According to HSE06, N on O's site next to Zr on Si's site in alpha-quartz SiO2 [P3221] has a net spin moment (charge +2) of 1 μB, a net spin moment (charge +1) of 0 μB, a net spin moment (charge 0) of 1 μB and a net spin moment (charge -1) of 0 μB.